optPBE-vdW run on ZnPb3Te4 in R3m finished: m_h* (harmonic average over directions) = 0.456 m_e
r2SCAN run on orthorhombic Sr2Ge in Pnma, on the lattice of Sr2Si finished: m_h* (harmonic average over directions) = 0.371 m_e
r²SCAN+D3(BJ) run on C3H7NO2 in P-1 (remark: doubtful: two programs disagree under rVV10) finished: m_h* (harmonic average over directions) = 7.659 m_e
LDA run on Al3ScO6 in R-3, #148 (remark: doubtful) finished: m_h* (harmonic average over directions) = 3.883 m_e
PBEsol run on MgMoO4 in C2/c, #15 (remark: doubtful) finished: m_h* (harmonic average over directions) = 2.782 m_e
r2SCAN run on ZnGaAlS4 in I-4, #82, at 1 GPa finished: m_h* (harmonic average over directions) = 0.549 m_e
TPSS run on CsScCdS3 in Cmcm, #63 (remark: doubtful) finished: m_h* (harmonic average over directions) = 0.626 m_e
AK13 run on Al7NAs6 in R3, #146 finished: m_h* (harmonic average over directions) = 0.685 m_e
SCAN run on Sc2TaNbO8 in P2, #3 (remark: doubtful) finished: m_h* (harmonic average over directions) = 2.545 m_e
GLLB-SC run on β-CuCNS in R3m, #160, +1.6% uniaxial strain along [11-20] finished: m_h* (harmonic average over directions) = 0.730 m_e
r2SCAN run on moganite (SiO2), -1.6% biaxial strain in the (010) plane (remark: doubtful) finished: m_h* (harmonic average over directions) = 3.235 m_e
PBEsol run on KClF2 in R-3m (remark: doubtful) finished: m_h* (harmonic average over directions) = 3.293 m_e